Simulation summary

| Crystal | Space group | Case | Method | Surface ionisation energy by G0W0 [eV] | Surface electron affinity by G0W0 [eV] |
|---|---|---|---|---|---|
| YO(OH) | P2_1/m | (001) slab | band alignment in G0W0 (on r²SCAN's bands) | 6.21 | -0.32 |